Task: estimate the AM05 result for YLuCu4O8 (space group I-4) (remark: doubtful: the run may have ended in a false, metastable or unconverged electronic or spin state).
Answer: total magnetic moment 0.00 μB/formula unit

Task: estimate the r2SCAN+rVV10 result for ScTiSbO6 (space group P2_1).
Answer: total magnetic moment 0.00 μB/formula unit

Task: estimate the DFT-r2SCAN result for PuClF2 (space group Cmcm).
Answer: total magnetic moment 5.0 μB/formula unit

Q: What does DFT (LDA) give for Mn2TlS2 (space group I4/mmm) (remark: another spin order may be lower)?
A: The total magnetic moment is 0.91 μB/formula unit.

Task: estimate the DFT-r2SCAN result for V2OsIr2Zn (space group P-4m2).
Answer: total magnetic moment 0.58 μB/formula unit

Task: estimate the DFT-r2SCAN result for YHfFe4 (space group F-43m).
Answer: total magnetic moment 7.04 μB/formula unit

Task: estimate the DFT-r2SCAN result for LiTcO(PO4) (space group Cmme).
Answer: total magnetic moment 0.00 μB/formula unit

Q: What does DFT-r2SCAN give for Cr2NiIn (space group R-3m)?
A: The total magnetic moment is 0.00 μB/formula unit.

Task: estimate the r2SCAN+rVV10 result for NaTc12Br25 (space group P-1).
Answer: total magnetic moment 0.00 μB/formula unit

Q: What does DFT-PBE give for Co4N (space group Pm-3m)?
A: The total magnetic moment is 6.31 μB/formula unit.

Q: What does DFT-r2SCAN give for Fe3CoPdCu (space group Amm2) (remark: another spin order may be lower)?
A: The total magnetic moment is 10.59 μB/formula unit.

Q: What does HSE06+D3 give for YVO2(SeO3)2 (space group Aem2)?
A: The total magnetic moment is 0.00 μB/formula unit.

Task: estimate the DFT-r2SCAN result for BaIr(PO4)2 (space group C2/m).
Answer: total magnetic moment 0.00 μB/formula unit

Q: What does DFT-r2SCAN give for Co7Ge2 (space group C2/m)?
A: The total magnetic moment is 12.00 μB/formula unit.

Q: What does r2SCAN+U give for Mn2CrWO6 (space group P1) (remark: the magnetic order is undecided)?
A: The total magnetic moment is 6.0 μB/formula unit.

Task: estimate the vdW-DF-cx result for Cu2SiO4 (space group I41/amd).
Answer: total magnetic moment 0.00 μB/formula unit

Task: estimate the DFT-PBEsol result for EuNb2O6 (space group P4/mmm) (remark: another spin order may be lower).
Answer: total magnetic moment 6.68 μB/formula unit

Q: What does DFT-r2SCAN give for RbHf3TiN5 (space group P3m1)?
A: The total magnetic moment is 0.00 μB/formula unit.

Q: What does DFT (LDA) give for NbMoCo6 (space group P4/mmm) (remark: another spin order may be lower)?
A: The total magnetic moment is 3.03 μB/formula unit.

Q: What does DFT-r2SCAN give for LiSbF6 (space group R-3)?
A: The total magnetic moment is 0.00 μB/formula unit.

Task: estimate the r2SCAN+U result for CrTiTaO6 (space group Pc) (remark: the magnetic order is undecided).
Answer: total magnetic moment 3.00 μB/formula unit

Q: What does DFT-PBEsol give for VNi7 (space group Fm-3m)?
A: The total magnetic moment is 1.46 μB/formula unit.

Task: estimate the DFT-r2SCAN result for MoFe14Al (space group Cmmm).
Answer: total magnetic moment 34.71 μB/formula unit

Q: What does r2SCAN+rVV10 give for U3Sb4 (space group I-43d)?
A: The total magnetic moment is 2.36 μB/formula unit.